Calculated properties

Formula  Symmetry  Method  Result
YScSbSe  R3m  r²SCAN+rVV10  ΔE_hull 104 meV/atom; cohesive energy Ec 5.05 eV/atom; density of states at the Fermi level 0.46 per eV per atom; bare linear specific-heat coefficient γb 4.36 mJ/(mol K²); theoretical density 5.61 g cm⁻³; formation energy E_f calculated with spin–orbit coupling (SOC) -1.535 eV/atom
monoclinic Ca2Sc3Sn4  P21/c  r2SCAN meta-GGA  ΔE_hull 0.0 meV/atom; cohesive energy Ec 4.03 eV/atom; density of states at the Fermi level 0.27 per eV per atom; bare linear specific-heat coefficient γb 5.76 mJ/(mol K²); theoretical density 4.88 g cm⁻³; formation energy E_f calculated with spin–orbit coupling (SOC) -0.776 eV/atom
tetragonal La2Ga2Al5  P4/mmm  r2SCAN meta-GGA  ΔE_hull 94 meV/atom; cohesive energy Ec 3.93 eV/atom; density of states at the Fermi level 0.27 per eV per atom; bare linear specific-heat coefficient γb 5.58 mJ/(mol K²); theoretical density 4.84 g cm⁻³
monoclinic VTeSe4  C2/m  r²SCAN+rVV10  ΔE_hull 28 meV/atom; cohesive energy Ec 3.45 eV/atom; density of states at the Fermi level 0.18 per eV per atom; bare linear specific-heat coefficient γb 2.52 mJ/(mol K²); theoretical density 5.54 g cm⁻³; formation energy E_f calculated with spin–orbit coupling (SOC) -0.402 eV/atom
hexagonal ScMnGe  P-62m  r2SCAN meta-GGA  ΔE_hull 0.0 meV/atom; cohesive energy Ec 4.39 eV/atom; density of states at the Fermi level 0.61 per eV per atom; bare linear specific-heat coefficient γb 4.35 mJ/(mol K²); theoretical density 5.53 g cm⁻³
rhombohedral V2CS  R-3m  r2SCAN meta-GGA  ΔE_hull 170 meV/atom; cohesive energy Ec 5.77 eV/atom; density of states at the Fermi level 0.43 per eV per atom; bare linear specific-heat coefficient γb 4.04 mJ/(mol K²); theoretical density 5.25 g cm⁻³
orthorhombic Sc2CuSi3  Fmmm  r2SCAN meta-GGA  ΔE_hull 17 meV/atom; cohesive energy Ec 4.97 eV/atom; density of states at the Fermi level 0.29 per eV per atom; bare linear specific-heat coefficient γb 4.14 mJ/(mol K²); theoretical density 4.00 g cm⁻³
orthorhombic NbNiRuCu  Pmmm  r2SCAN meta-GGA  ΔE_hull 46 meV/atom; cohesive energy Ec 5.49 eV/atom; density of states at the Fermi level 0.21 per eV per atom; bare linear specific-heat coefficient γb 1.96 mJ/(mol K²); theoretical density 9.94 g cm⁻³